Calculated properties

rhombohedral NiFeF$_{6}$ (No. 148)
functional: SevenNet-0 (machine-learned potential)
remark: doubtful: it relaxed to a cell whose proportions differ from the given one's by over 8%
unit cell volume (hexagonal axes): 345.7 Å³
number of atoms in the cell: 24

KI2 (C2/m)
functional: MACE-MPA-0 (machine-learned potential)
unit cell volume (Z = 4): 652.9 Å³
volume per atom: 54.41 Å³

orthorhombic MnThPo$_{3}$ (No. 63)
functional: r2SCAN+rVV10
unit cell volume (Z = 4): 639.2 Å³
volume per atom: 31.96 Å³

GaAl4N2As3 (R3m)
functional: r2SCAN
unit cell volume (hexagonal axes, 30 atoms): 529.5 Å³

rhombohedral BiLiO$_{2}$ (No. 166)
functional: WC
unit cell volume (hexagonal axes): 162.1 Å³
number of formula units Z: 3

rhombohedral HgSnSe$_{2}$ (No. 166)
functional: r2SCAN
unit cell volume (hexagonal axes, 12 atoms): 302.4 Å³

monoclinic BiAgKCl$_{6}$ (No. 5)
functional: HSE06
unit cell volume (18 atoms): 587.6 Å³

monoclinic Ti$_{2}$Cu$_{3}$O$_{6}$ (No. 12)
functional: r2SCAN+U
unit cell volume (Z = 2): 268.0 Å³

Li3MnO3 (P42/mnm)
functional: PBE+U
unit cell volume: 290.6 Å³
number of atoms in the cell: 28
volume per atom: 10.38 Å³

tetragonal Hg$_{3}$AgLi$_{5}$Sb$_{4}$ (No. 115)
functional: r2SCAN+rVV10
unit cell volume: 287.2 Å³
number of atoms in the cell: 13
volume per atom: 22.09 Å³

tetragonal Ru$_{2}$BaGeAs (No. 107)
functional: optB86b-vdW
unit cell volume (10 atoms): 206.9 Å³
volume per atom: 20.69 Å³

triclinic CuCsS$_{6}$ (No. 2)
functional: r2SCAN+rVV10
unit cell volume: 791.4 Å³
number of atoms in the cell: 32

hcp Ta (P63/mmc)
functional: PET-OMAD-S (machine-learned potential)
unit cell volume: 36.29 Å³
number of atoms in the cell: 2

rhombohedral TiSrF$_{6}$ (No. 166)
functional: SOGGA
unit cell volume (hexagonal axes): 308.0 Å³
number of atoms in the cell: 24

tetragonal LaSb$_{2}$O$_{4}$Cl (No. 123)
functional: SevenNet-l3i5 (machine-learned potential)
unit cell volume (Z = 1): 135.6 Å³

orthorhombic ZrBa$_{2}$O$_{3}$ (No. 71)
functional: r2SCAN
unit cell volume (Z = 2): 230.2 Å³